[r²SCAN] HfTiSnO6 (P42nm): unit cell volume = 210.4 Å³, number of atoms in the cell = 18
[GGA-PBEsol] Au3In (Pm-3m): unit cell volume = 71.74 Å³, number of formula units Z = 1, volume per atom = 17.94 Å³
[r2SCAN+rVV10] ordered CdSe₀.₈S₀.₂ (Cmc2₁, orthorhombic): unit cell volume = 1107 Å³, number of atoms in the cell = 40
[PET-OMat-S (machine-learned potential)] ordered Sr₀.₅Ca₀.₅Te₂ (P4/nbm, tetragonal): unit cell volume = 403.2 Å³, number of atoms in the cell = 12, volume per atom = 33.60 Å³